Computed values

Q: What does DFT-r2SCAN give for perovskite lanthanum lutetium oxide?
A: The unit-cell volume is 293.9 Å³, the number of formula units Z is 4 and the volume per atom is 14.69 Å³.

Q: What does r2SCAN+rVV10 give for K2NpS4 (potassium neptunium sulfide) [#139]?
A: The unit cell volume (14 atoms) is 408.1 Å³.

Q: What does vdW-DF give for LiCuH2 (lithium copper hydride) [#123]?
A: The conventional cell volume is 34.47 Å³, the number of atoms in the cell is 4 and the volume per atom is 8.617 Å³.

Q: What does PBE0 give for MoF5 [C2/m] (remark: it relaxed far from the starting structure)?
A: The unit cell volume (Z = 8) is 927.8 Å³.

Q: What does r2SCAN+rVV10 give for Zr2TeSe6 [#12]?
A: The volume of the conventional unit cell (18 atoms) is 487.0 Å³.

Task: estimate the PET-OMat-S (machine-learned potential) result for Mg2Zn2S3Se [#156].
Answer: unit cell volume (8 atoms) 180.3 Å³ and volume per atom 22.54 Å³

Task: estimate the DFT-r2SCAN result for Cs2PuO2F4 [#12].
Answer: cell volume 364.1 Å³ and number of formula units Z 2

Q: What does DFT-r2SCAN give for LaAu3Ge2 (lanthanum gold germanide) [#12]?
A: The cell volume V (36 atoms) is 748.4 Å³ and the volume per atom is 20.79 Å³.

Task: estimate the vdW-DF2 result for dilithium metasilicate (Li2SiO3) [#36].
Answer: cell volume (24 atoms) 245.8 Å³ and volume per atom 10.24 Å³

Q: What does DFT-r2SCAN give for KScZr2O6 (potassium scandium zirconium oxide) [#38]?
A: The conventional cell volume (20 atoms) is 282.4 Å³.

Q: What does vdW-DF3-opt2 give for RbCsI2O6 [Pm]?
A: The cell volume is 189.6 Å³ and the number of formula units Z is 1.

Task: estimate the DFT-r2SCAN result for HgSnAsSb [#160].
Answer: unit cell volume (hexagonal axes, 12 atoms) 382.6 Å³

Task: estimate the DFT-PBEsol result for the Zr-Ag-Al compound ZrAgAl [#74].
Answer: unit cell volume (Z = 4) 213.4 Å³ and volume per atom 17.78 Å³

Task: estimate the DFT-r2SCAN result for Mg2Rh3Ge2 [R3m].
Answer: conventional cell volume (hexagonal axes, Z = 3) 323.8 Å³ and volume per atom 15.42 Å³

Task: estimate the r2SCAN+rVV10 result for Heusler VNi2Al.
Answer: volume of the conventional unit cell 188.6 Å³ and number of formula units Z 4

Q: What does EAM (force field) give for the Ti-Co compound TiCo5 [#8]?
A: The cell volume (Z = 2) is 145.5 Å³ and the volume per atom is 12.12 Å³.

Task: estimate the r2SCAN+U result for CuZn2F6 (copper zinc fluoride) [#136].
Answer: cell volume 204.8 Å³ and number of atoms in the cell 18

Task: estimate the Stillinger-Weber (force field) result for ordered CdSe0.2Te0.8 [#160].
Answer: volume of the unit cell (hexagonal axes) 980.1 Å³ and number of atoms in the cell 30

Q: What does OFR2 give for hexagonal hafnium diboride?
A: The cell volume V (3 atoms) is 29.48 Å³.

Q: What does DFT-r2SCAN give for SrCaTi2O6 [I4mm]?
A: The cell volume V (20 atoms) is 236.6 Å³.

Task: estimate the DFT-r2SCAN result for MnAlH6 (manganese aluminum hydride) [#148] (remark: doubtful: it relaxed to a cell whose proportions differ from the given one's by over 8%).
Answer: cell volume (hexagonal axes) 226.5 Å³ and number of atoms in the cell 24

Q: What does r2SCAN+rVV10 give for vanadia (V2O5) [#85]?
A: The unit cell volume (Z = 2) is 168.8 Å³.

Task: estimate the DFT (LDA) result for TiNbC2 (titanium niobium carbide) [#123].
Answer: unit cell volume (4 atoms) 41.52 Å³

Task: estimate the PET-OMat-S (machine-learned potential) result for TiHfCN [P4/mmm].
Answer: cell volume (Z = 1) 44.68 Å³

Task: estimate the SCAN+rVV10 result for Mg4BrClI6 [#8].
Answer: cell volume (24 atoms) 775.2 Å³ and volume per atom 32.30 Å³

Q: What does DFT-PBEsol give for MgBeSe2 (magnesium beryllium selenide) [#156]?
A: The unit cell volume is 85.31 Å³ and the number of formula units Z is 1.

Task: estimate the DFT-PBE result for YIn2N3 (yttrium indium nitride) [#164].
Answer: conventional cell volume 81.58 Å³, number of atoms in the cell 6 and volume per atom 13.60 Å³

Q: What does MS-B86bl give for InGa2Al2As5 [I-4m2]?
A: The volume of the unit cell is 488.3 Å³ and the number of formula units Z is 2.

Q: What does r2SCAN+D3(BJ) give for He [Fm-3m] (remark: doubtful: two programs disagree under rVV10)?
A: The volume of the unit cell is 160.7 Å³ and the number of atoms in the cell is 4.

Task: estimate the SevenNet-l3i5 (machine-learned potential) result for Cs2PbF6 (cesium lead fluoride) [#225].
Answer: unit cell volume (Z = 4) 837.1 Å³

Q: What does PET-OMAD-S (machine-learned potential) give for lithium fluoride (LiF)?
A: The unit cell volume (8 atoms) is 64.12 Å³.

Task: estimate the DFT-r2SCAN result for LiBiSSe [R3m].
Answer: cell volume (hexagonal axes, Z = 3) 275.0 Å³